First-principles data

At the r2SCAN with HSE06 band edges level, As on Ge's site in NbRhGe (F-43m) (remark: further charges may be stable) shows a transition level above valence band (+1/0) of 1.34 eV and a transition level below conduction band (+1/0) of 0.00 eV.
At the r2SCAN with HSE06 band edges level, N on S's site in Ag2MgGeS4 (I-4) shows a transition level above valence band (0/-1) of 0.91 eV and a transition level below conduction band (0/-1) of 1.51 eV.
At the HSE06 level, a cadmium-site vacancy in ordered CdSnAs0.5P1.5 (C2) (remark: further charges may be stable) shows a transition level above valence band (+2/+1) of 0.25 eV, a transition level below conduction band (+2/+1) of 0.71 eV, a transition level above valence band (+1/0) of 0.37 eV, a transition level below conduction band (+1/0) of 0.60 eV, a transition level above valence band (0/-2) of 0.49 eV and a transition level below conduction band (0/-2) of 0.48 eV.
At the r2SCAN with HSE06 band edges level, Al on Hf's site in RbLiHfS3 (Cmcm) shows a transition level above valence band (+1/0) of 0.50 eV, a transition level below conduction band (+1/0) of 2.01 eV, a transition level above valence band (0/-1) of 0.70 eV and a transition level below conduction band (0/-1) of 1.81 eV.
At the r2SCAN with HSE06 band edges level, a niobium self-interstitial in Wadsley–Roth Nb9O21(PO4) (I-4) (remark: further charges may be stable; By its imaginary polar vibration the perfect crystal would distort at 0 K, and these numbers are for the undistorted form) shows a transition level above valence band (+5/+4) of 2.98 eV and a transition level below conduction band (+5/+4) of 0.70 eV.
At the HSE06 level, interstitial hydrogen in alpha-beryllium iodide shows a transition level above valence band (+1/-1) of 1.67 eV and a transition level below conduction band (+1/-1) of 3.11 eV.
At the r2SCAN+rVV10 with HSE06 band edges level, a magnesium dopant on an aluminum site in ordered AgIn0.5Al0.5Te2 (I-4) shows a transition level above valence band (0/-1) of 0.05 eV and a transition level below conduction band (0/-1) of 1.48 eV.
According to r2SCAN with HSE06 band edges, a sodium self-interstitial in Rb2Na3ReO6 (C2/m) (remark: further charges may be stable) has a transition level above valence band (+1/0) of 2.47 eV and a transition level below conduction band (+1/0) of 1.07 eV.
According to HSE06, a nitrogen-site vacancy in 4H-aluminum nitride (on the 2a site, fractional coordinates 0, 0, 0.31) has a transition level above valence band (+3/+2) of 0.73 eV, a transition level below conduction band (+3/+2) of 4.58 eV, a transition level above valence band (+2/+1) of 0.94 eV, a transition level below conduction band (+2/+1) of 4.36 eV, a transition level above valence band (+1/0) of 4.12 eV and a transition level below conduction band (+1/0) of 1.18 eV.
At the r2SCAN with HSE06 band edges level, a sulfur dopant on an oxygen site in BaCO3 (barium carbonate) (Pmmn) (Wyck. 4e, frac. coords [0.25, 0.55, 0.63]) (remark: further charges may be stable) shows a transition level above valence band (+1/0) of 0.87 eV and a transition level below conduction band (+1/0) of 5.60 eV.
According to DD-RSH-CAM, interstitial H in Ba2Bi2O5 (P21/c) has a transition level above valence band (+1/-1) of 3.09 eV and a transition level below conduction band (+1/-1) of 0.73 eV.
According to DD-RSH-CAM, a lithium dopant on a calcium site in CaGaO(BO3) (Ccc2) has a transition level above valence band (+1/0) of 2.62 eV, a transition level below conduction band (+1/0) of 5.73 eV, a transition level above valence band (0/-1) of 3.07 eV and a transition level below conduction band (0/-1) of 5.28 eV.
At the r2SCAN+rVV10 with HSE06 band edges level, a lithium dopant on a magnesium site in Bi2MgSe4 (R-3m) shows a transition level above valence band (0/-1) of 0.01 eV and a transition level below conduction band (0/-1) of 1.19 eV.
At the HSE06 level, a sulfur dopant on a chlorine site in Ba(NO3)Cl (Pnma) shows a transition level above valence band (+3/+2) of 0.61 eV, a transition level below conduction band (+3/+2) of 4.28 eV, a transition level above valence band (+2/+1) of 0.78 eV, a transition level below conduction band (+2/+1) of 4.12 eV, a transition level above valence band (+1/0) of 2.54 eV and a transition level below conduction band (+1/0) of 2.36 eV.
According to r2SCAN with HSE06 band edges, an arsenic-site vacancy in CuPt-ordered Ga0.5Al0.5As (on the 3a site, fractional coordinates 0, 0, 0.62) (remark: further charges may be stable) has a transition level above valence band (-2/-3) of 1.56 eV and a transition level below conduction band (-2/-3) of 0.15 eV.
According to DD-RSH-CAM, O vacancy in HfGeO4 (I41/a) (remark: further charges may be stable) has a transition level above valence band (+2/0) of 3.89 eV and a transition level below conduction band (+2/0) of 3.74 eV.
According to DD-RSH-CAM, a selenium-site vacancy in Ag2HgGeSe3S (Cm) (on the 2a site, fractional coordinates 0.68, 0, 0.22) (remark: further charges may be stable) has a transition level above valence band (+2/0) of 0.58 eV and a transition level below conduction band (+2/0) of 0.48 eV.
At the HSE06 level, a magnesium self-interstitial in ordered MgTe0.5Se0.5 (P3m1) (remark: further charges may be stable) shows a transition level above valence band (+2/+1) of 1.97 eV and a transition level below conduction band (+2/+1) of 0.69 eV.
According to HSE06, interstitial hydrogen in Ga2SbSe4 (P4/nnc) has a transition level above valence band (+1/0) of 1.25 eV, a transition level below conduction band (+1/0) of 1.23 eV, a transition level above valence band (0/-1) of 1.75 eV and a transition level below conduction band (0/-1) of 0.73 eV.
According to HSE06, O vacancy in BaGe4O9 (P321) (site 6g at 0.25 0.51 0.33) (remark: further charges may be stable) has a transition level above valence band (+2/0) of 2.93 eV and a transition level below conduction band (+2/0) of 2.27 eV.
According to HSE06, interstitial H in CdBeS2 (I-42d) has a transition level above valence band (+1/-1) of 2.28 eV and a transition level below conduction band (+1/-1) of 1.24 eV.
According to r2SCAN+rVV10 with HSE06 band edges, a holmium dopant on a sodium site in Cs2NaErCl6 (Fm-3m) (remark: 4f levels left out) has a transition level above valence band (+2/+1) of 4.96 eV, a transition level below conduction band (+2/+1) of 1.76 eV, a transition level above valence band (+1/0) of 5.73 eV, a transition level below conduction band (+1/0) of 0.99 eV, a transition level above valence band (0/-1) of 6.24 eV and a transition level below conduction band (0/-1) of 0.47 eV.
At the DD-RSH-CAM level, an oxygen-site vacancy in Al2Si2O7 (C2/m) (Wyckoff 2c, x = 0, y = 0, z = 0.5) (remark: further charges may be stable; The perfect crystal gains by a distortion that a defect or a carrier set off in another calculation, so it is probably unstable at 0 K, and these numbers are for the undistorted form) shows a transition level above valence band (+2/0) of 5.62 eV and a transition level below conduction band (+2/0) of 3.90 eV.
At the DD-RSH-CAM level, an antimony dopant on a tin site in ordered ZnSnAs0.5P1.5 (C2) shows a transition level above valence band (+1/0) of 1.38 eV and a transition level below conduction band (+1/0) of 0.08 eV.